Computed values

formula	symmetry	theory	result
Ag$_2$ZnTeI$_2$	P6$_3$mc, No. 186	r²SCAN+rVV10	volume of the unit cell (Z = 2) 383.5 Å³
Ti$_3$Rh	Cmcm, No. 63	PET-OMAD-S (machine-learned potential)	unit cell volume (16 atoms) 242.2 Å³; volume per atom 15.14 Å³
C5H8BrIN2OS	P-1	HSE06+D3(BJ)	volume of the conventional unit cell (Z = 2) 489.7 Å³
orthorhombic GeS	Pnma	r²SCAN+D3	unit cell volume (Z = 4) 172.6 Å³
Pt$_2$Ni	I4/mmm, No. 139	EAM (force field)	unit-cell volume 80.65 Å³; number of formula units Z 2; volume per atom 13.44 Å³
Zn$_4$SeS$_3$	P$\bar{4}$3m, No. 215	DFT (PBEsol)	cell volume V 159.6 Å³; number of formula units Z 1; volume per atom 19.95 Å³
Bi4Al3GaO12	P-1	r²SCAN+rVV10	conventional cell volume 218.9 Å³; number of atoms in the cell 20
FeSiAl	I4mm, No. 107	DFT (LDA)	conventional cell volume (6 atoms) 69.96 Å³